Simulation summary

| formula | space group | theory | remark | result |
|---|---|---|---|---|
| AlInN2 | #122 | MACE-MPA-0 (machine-learned potential) | - | volume of the conventional unit cell (16 atoms) 206.4 Å³; volume per atom 12.90 Å³ |
| Na2CsAs | #225 | SOGGA | - | volume of the conventional unit cell (16 atoms) 445.3 Å³ |
| Ga2AsSb | #156 | DFT-PBEsol | doubtful | volume of the conventional unit cell 102.5 Å³; number of formula units Z 1; volume per atom 25.62 Å³ |
| TaCs2Cl4I2 | #139 | PET-MAD-S 1.6 (machine-learned potential) | - | volume of the conventional unit cell 638.2 Å³; number of formula units Z 2 |